Calculated properties

compound  symmetry  method  result
PSeTh  P4/nmm, #129  r2SCAN  cell volume V (6 atoms) 140.8 Å³
N8Ti5Y2  P-1, #2  r2SCAN  cell volume V 172.1 Å³; number of atoms in the cell 15
O8TiZr3  I-42m, #121  rigid-ion Morse (force field)  cell volume V 268.8 Å³; number of formula units Z 2
Cu4Mg2SiGeSe8  Amm2  PBEsol  cell volume V 705.0 Å³; number of formula units Z 2